Within DFT-PBEsol, TaTiC2 [R3m] is found to have a calculated density of 7.883 g cm⁻³, a mean nearest-neighbour distance of 2.045 Å, a lattice parameter a of 3.355 Å, a unit cell dimension c of 16.39 Å and a mean bond length between the Ti site and its 4 nearest neighbours of 2.046 Å.

Within DFT-r2SCAN, Cu2ZnO3 [I-4m2] is found to have a calculated density of 5.94 g cm⁻³ and a ΔE vs. competing phases of 38 meV/atom.